1. C17H18O3 (No. 2): r2SCAN+rVV10 volume of the unit cell (76 atoms) 674.9 Å³
2. TiO2 (No. 154): DFT-PBEsol unit cell volume (9 atoms) 177.3 Å³, volume per atom 19.70 Å³